Computed values

Crystal; Space group; System; Method; Remark; Result
TlCdZrF7; Cmcm; -; r2SCAN meta-GGA; -; "occupation n_6s per Tl atom 1.9; centroid of the occupied Tl 6s PDOS (E_VBM = 0) -1.21 eV; occupation n_6p per Tl atom 0.3; centroid of the occupied Tl 6p PDOS (E_VBM = 0) -2.52 eV; occupation n_4d per Cd atom 9.9; centroid of the occupied Cd 4d PDOS (E_VBM = 0) -4.96 eV"
barium cobalt niobium oxide Ba₄Co₃NbO₁₂; P1; -; r2SCAN+U; -; heat capacity per unit mass at constant volume and 298 K 0.388 J/(g K)
SrKBrI₂; Cmcm; neutral antisite potassium on the strontium sublattice, 30-atom supercell, referenced to the pure elements; DFT (PBEsol); -; formation energy E_f 3.3 eV
La₄Sb₂PN₂; C2/m; -; r2SCAN+rVV10; -; "intraband plasma frequency 1.83 eV; rms band velocity at the Fermi level 3.65 ×10⁵ m/s; product of electrical resistivity ρ and carrier mean free path λ 63.9 ×10⁻¹⁶ Ω m²; min. plasma freq. 0.75 eV; plasma frequency along the direction where it is highest 2.81 eV; resistivity × MFP along the best axis 36.2 ×10⁻¹⁶ Ω m²"
copper aluminum sulfide Cu₃AlS₄; I4̄2m; -; HISS; -; theoretical band gap Eg 0.0 eV
CrW3O12; P1; -; r2SCAN meta-GGA; -; "occupation n_3d per Cr atom 3.8; centroid of the occupied Cr 3d PDOS (E_VBM = 0) -4.14 eV; occupation n_5d per W atom 3.0; centroid of the occupied W 5d PDOS (E_VBM = 0) -4.17 eV; occupation n_2p per O atom 4.7; centroid of the occupied O 2p PDOS (E_VBM = 0) -2.60 eV"
Sc2Rh5B4; Fmmm; -; r2SCAN meta-GGA; -; "occupation n_3d per Sc atom 1.6; DOS-weighted average of E − EF over occupied Sc 3d states -2.52 eV; occupation n_4d per Rh atom 8.2; DOS-weighted average of E − EF over occupied Rh 4d states -3.87 eV; occupation n_2p per B atom 2.4; DOS-weighted average of E − EF over occupied B 2p states -4.50 eV"
intermetallic Ti₂Ni₉Cu; P4/mmm; -; r2SCAN meta-GGA; -; total magnetic moment per atom 0.2 μB per atom
CaTi5Ag; R3m; -; r2SCAN meta-GGA; the magnetic order is undecided; "largest local moment 1.27 Bohr magnetons; saturation magnetisation μ_0M_s 0.26 T; abs(P(EF)) 30 %"
HgCs₂Po₂; C2/m; -; PET-MAD-S 1.6 (machine-learned potential); doubtful: it relaxed to a cell whose proportions differ from the given one's by over 8%; lowest ω_opt(Γ) (< 0 if imaginary) 12.00 cm-1
CaMg2Bi2; P-3m1; +1.5% biaxial strain in the (0001) plane, other dimensions held; HSE06 hybrid DFT; -; theoretical band gap Eg 0.9 eV
Co4N; Pm-3m; (100) surface, ending in 2 Co over Co2N; r2SCAN meta-GGA; -; WF 4.7 eV
iron aluminum germanide Fe₆AlGe; Cmmm; -; r2SCAN meta-GGA; -; "occupation n_3d per Fe atom 6.8; DOS-weighted average of E − EF over occupied Fe 3d states -2.76 eV; occupation n_3p per Al atom 2.6; DOS-weighted average of E − EF over occupied Al 3p states -3.97 eV; occupation n_4s per Ge atom 1.5; DOS-weighted average of E − EF over occupied Ge 4s states -9.92 eV"
ZnMoO4; I41/a; at 12 GPa; r2SCAN meta-GGA; -; lowest ω_opt(Γ) (< 0 if imaginary) -26.28 cm-1
barium yttrium niobium oxide Ba₂YNbO₆; Fm3̄m; -; G₀W₀@r2SCAN; -; offset of the lowest direct bandgap above the fundamental bandgap in one-shot GW before excitonic corrections 0.00 eV
zirconium platinum sulfide Zr₃PtS; Cmcm; -; r2SCAN meta-GGA; -; "ε′(633 nm) -2.8; imaginary permittivity ε″ at 633 nm 23"
YSc2Rh3Ni6; C2/m; -; PET-OMat-S (machine-learned potential); -; "transverse sound velocity vt of the polycrystalline aggregate 2.651 km s⁻¹; θD from elastic constants 366.1 K"
intermetallic HfTa₂Ru; Immm; -; r2SCAN meta-GGA; -; "reflectivity (450 nm) 59 %; reflectivity (550 nm) 59 %; reflectivity (633 nm) 58 %; reflectivity (650 nm) 58 %"
V₆MgO₅F₁₉; P1; -; r2SCAN+U+rVV10; -; theoretical band gap Eg 0.4 eV
intermetallic PdCu₄Zn₁₅; P4/mmm; -; r2SCAN meta-GGA; -; "occupation n_4d per Pd atom 9.6; DOS-weighted average of E − EF over occupied Pd 4d states -3.68 eV; occupation n_3d per Cu atom 9.8; DOS-weighted average of E − EF over occupied Cu 3d states -3.67 eV; occupation n_3d per Zn atom 10; DOS-weighted average of E − EF over occupied Zn 3d states -8.02 eV"
BaGeV₂O₈; P3̄; -; r2SCAN meta-GGA; -; "rms vibrational amplitude of oxygen in the c direction at 298 K 0.107 Å; root-mean-square displacement of oxygen perpendicular to the c axis at 298 K 0.106 Å"
cadmium zinc selenide CdZn₂Se₃; P3m1; -; PET-OMAD-S (machine-learned potential); -; lowest ω_opt(Γ) (< 0 if imaginary) 36.74 cm-1
C₁₄H₁₇N₃O₃; P1̄; -; r2SCAN+rVV10; -; "conduction-band effective mass at 6° from the a axis 1.6 m₀; electron effective mass me* (7° off the b-axis) 17 m₀"
cesium lithium aluminum chloride Cs₂LiAlCl₆; P3̄m1; -; r2SCAN+rVV10; -; "energy above the hull (EAH) 0.0 meV/atom; cohesive energy 3.68 eV/atom; crystallographic density Dx 3.26 g/cm^3"